DFT results

compound, space group, theory, result
Mg3Se2I2, "R-3m, No. 166", "the study of doping limits (r²SCAN+rVV10, against HSE06's band edges)", p-type doping limit relative to the valence band maximum 0.48 eV; n-type doping limit below the CBM 0.10 eV; larger of the doping-limit offsets EC − E_lim(n) and E_lim(p) − EV 0.48 eV
Zn5I2O12, "R-3, No. 148", "the study of doping limits (r²SCAN, against HSE06's band edges)", p-type doping limit relative to the valence band maximum 1.68 eV